{"formula": "VBO4", "sg": "C2221", "case": "(110) surface", "xc": "DFT (r2SCAN)", "VBM depth below vacuum [eV]": 8.7}
{"formula": "(11-20) MgCN2 surface", "sg": "P63/mmc", "case": "6.5 Å thick film", "xc": "HSEsol", "VBM depth below vacuum [eV]": 6.3}
{"formula": "(110) Zn4TeSe3 surface", "sg": "P-43m", "case": "Zn2Se2-terminated, with Zn2TeSe beneath, from the bulk band edges", "xc": "r2SCAN+rVV10", "VBM depth below vacuum [eV]": 5.7}
{"formula": "(001) FeCa4O5 surface", "sg": "I4/m", "case": "9.4 Å thick film", "xc": "hybrid DFT (HSE06)", "VBM depth below vacuum [eV]": 3.3}